Simulation summary

formula & symmetry & method & result \\
\hline
Ti4PdAg & No. 65 & MACE-MPA-0 (machine-learned potential) & cell volume (Z = 2) 198.7 Å³ \\
ordered Hf0.75Ti0.25S2 & No. 10 & r²SCAN+D3(BJ) & conventional cell volume (12 atoms) 257.1 Å³ \\
Fe2PdSb6 & No. 14 & DFT (r2SCAN) & cell volume V (Z = 2) 389.5 Å³ \\
Ag2CuSbS4 & No. 121 & DFT-PBEsol & unit cell volume (16 atoms) 346.5 Å³ \\